Simulation summary

| compound | space group | system | theory | remark | result |
|---|---|---|---|---|---|
| TbNa3Cl6 | P21/c | - | r2SCAN+rVV10 | 4f moments left out | net magnetic moment 0.0 μB per atom |
| calcium digermanide | I4/mmm | - | SCAN | - | formation energy -0.2 eV per atom |
| Cs3HgBr5 | I4/mcm | - | r2SCAN, of the electrons alone, at long wavelengths | - | birefringence 0.023; refractive index 1.752 |
| SnHfTe2S2 | P2/m | - | PBE+D3(BJ) | - | density of states within about 0.4 eV of the Fermi level 0.309 states/eV per atom; energy of mixing from HfSnS4 and HfSnTe4 in the P2/m structure -16.86 meV/atom |
| hexagonal GaNiMn | - | - | DFT-r2SCAN | - | density 7.82 g/cm³; energy above competing phases -29 meV/atom; cohesive energy 3.94 eV/atom; states at Fermi level 0.39 per eV per atom |
| InCo2Hf2 | Cmmm | - | DFT-r2SCAN | - | largest atomic moment 0.87 μB; magnetisation 0.00 T; size of the spin polarisation at Fermi level 0.0 %; lead of parallel spins over the best other order -23 meV per magnetic atom |
| CuTe2I | P21/c | - | derived from a calculation of effective masses (r2SCAN on HSE06+D3's structure, without spin-orbit coupling) | - | mean hole mass within the layers in r2SCAN 1.26 mₑ |
| calcium magnesium nitride | P-3m1 | - | DFT-r2SCAN | - | density 2.97 g/cm³; cohesive energy 4.00 eV/atom |
| ordered Mg0.2Hg0.8Te | I-4m2 | - | DFT-HSE06 | - | calculated least direct gap 0.44 eV; density 6.94 g/cm³; energy above competing phases 3 meV/atom |
| magnesite (magnesium carbonate) | - | biaxially strained by -1% in the (0001) plane | TPSS | - | hole mass (harmonic mean over directions) 3.023 m_e; energy relative to the unstrained cell 1.903 meV/atom; mean in-plane stress, positive in tension -2.878 GPa |
| SrMgAl2 | Cmcm | - | DFT-r2SCAN | - | net magnetic moment 0.0 μB per atom |
| CuAg3Br4 | Pm-3m | - | DFT-HSE06 | - | calculated least direct gap 3.30 eV |